When half-Heusler ScNiSb is calculated with PET-OMat-S (machine-learned potential), the unit cell volume is 227.4 Å³, the number of atoms in the cell is 12 and the volume per atom is 18.95 Å³. We ran HSE06 on LiBeSi3N5 [P21, No. 4] and found that its conventional cell volume is 179.2 Å³, its number of atoms in the cell is 20 and its volume per atom is 8.960 Å³. When AgPb4O4Cl [P4/n, No. 85] is calculated with r²SCAN+rVV10, the unit-cell volume is 415.8 Å³, the number of formula units Z is 2 and the volume per atom is 20.79 Å³. We ran MACE-MPA-0 (machine-learned potential) on Ni2CuAl [I4/mmm, No. 139] and found that its unit cell volume (Z = 2) is 93.42 Å³. When Mn2RhB2 [Cmmm, No. 65] is calculated with r²SCAN, the volume of the unit cell (Z = 2) is 100.1 Å³. We ran LDA on Ag2InGaTe4 [C2, No. 5] and found that its unit cell volume is 487.4 Å³ and its number of atoms in the cell is 16. When NbMoN2 [Pnnm, No. 58] is calculated with PET-MAD-S 1.6 (machine-learned potential), the unit cell volume is 83.36 Å³ and the number of atoms in the cell is 8. When B2 ZrRu is calculated with PET-OMat (a learned potential that was trained on PBE), at its own relaxed structure and not DFT's, the volume of the unit cell is 35.00 Å³ and the number of atoms in the cell is 2. When B2S3 [P3121, No. 152] is calculated with r²SCAN+rVV10, the volume of the unit cell is 265.6 Å³ and the number of formula units Z is 3. When Nb5CuAl4 [P4/mmm, No. 123] is calculated with SevenNet-l3i5 (machine-learned potential), the unit cell volume is 164.9 Å³, the number of formula units Z is 1 and the volume per atom is 16.49 Å³. When Cr2Mn5SbO12 [C2/m, No. 12] is calculated with PBE+U, the volume of the conventional unit cell is 427.2 Å³ and the number of formula units Z is 2. We ran HSE06 on PdTi16V7O40 [P-1, No. 2] and found that its volume of the unit cell is 684.2 Å³, its number of formula units Z is 1 and its volume per atom is 10.69 Å³. We ran SCAN+rVV10 on GaAl3AsBi3 [P3m1, No. 156] and found that its unit cell volume (Z = 1) is 234.8 Å³ and its volume per atom is 29.35 Å³. When C3S2 [Cmce, No. 64] is calculated with rev-vdW-DF2, the cell volume V (20 atoms) is 410.6 Å³. When orthorhombic ZnGeN2 is calculated with CHGNet 0.3.0 (machine-learned potential), the cell volume V is 186.9 Å³, the number of atoms in the cell is 16 and the volume per atom is 11.68 Å³. We ran r²SCAN on A15 Cr3Ge and found that its unit cell volume is 102.2 Å³ and its number of formula units Z is 2.